According to r2SCAN, lithium ozonide (LiO₃) (#102) has a density of 2.03 g/cm³ and an E_coh per atom of 3.12 eV per atom.

According to r2SCAN+rVV10, rhombohedral K₂O₃Sn₂ has a density of 4.16 g/cm³, a formation energy with respect to competing phases of 8 meV atom⁻¹ and an E_coh per atom of 4.10 eV per atom. Experiment gives it a density of 3.98 g/cm³ (rhombohedral).

According to r2SCAN, AsLuSe (#62) has a density of 8.57 g/cm³, a formation energy with respect to competing phases of 10 meV atom⁻¹, an E_coh per atom of 4.77 eV per atom and a DOS(EF) of 0.01 per eV per atom.

According to r2SCAN+U, FeH₂MnO₄ (#9) has a density of 4.36 g/cm³ and a formation energy with respect to competing phases of 20 meV atom⁻¹.